Simulation summary

Sc2SiGeO7 (Cm)
functional: DFT (r2SCAN)
highest Γ-point phonon frequency of the simulation cell: 1105 1/cm

Ag2 As1 N4 P1 (I$\bar{4}$)
functional: r2SCAN+D3(BJ)-ATM
highest Γ-point phonon frequency of the simulation cell: 989.8 1/cm